First-principles data

## Ba3Tc2O7 (space group I4/mmm)
r²SCAN results
hole effective mass m_h* in the (001) plane: 1.8 m₀
hole mass parallel to the c-axis: 12 m₀

## tetragonal RhCd2 (space group No. 123)
HSE03 results
near-Fermi-level density of states (DOS, window half-width ≈ 0.4 eV): 0.268 states/eV per atom
shear modulus (VRH average): 43.77 GPa
Young's modulus (Voigt–Reuss–Hill average): 113.4 GPa
max. Γ phonon freq. (computed cell): 222.1 cm^-1
ν_H: 0.296
polycrystalline P-wave velocity: 4.172 km/s